Computed values

With mTASK, we obtain for TiSn3S6Te2 in P3m1, trigonal (-4.5% [11-20] uniaxial strain) a DOS within ~0.4 eV of EF of 0.205 states/eV per atom.
With r2SCAN+rVV10 with HSE06 band edges, we obtain for Ge on the Cd site in Cd2GeSiAs4 in I-4, tetragonal (on the 2a site, fractional coordinates 0, 0, 0) a double donor level (+2/+1) above Ev of 0.48 eV, a double donor level (+2/+1) below Ec of 0.53 eV, a donor level (+1/0) above Ev of 0.71 eV and a donor level (+1/0) below Ec of 0.30 eV.
With r2SCAN meta-GGA, we obtain for ordered Ni2Ge0.5Si0.5 in P4mm, tetragonal a dNN(Ni–Si) of 2.22 Å and a dNN(Ni–Ge) of 2.28 Å.
Calculations on Ti5SiB2 in I4/mcm, tetragonal with r2SCAN meta-GGA yield a relative change in magnetic moment per unit volumetric strain, (dM/M)/(dV/V) of 0.92 and a bulk modulus of 161 GPa.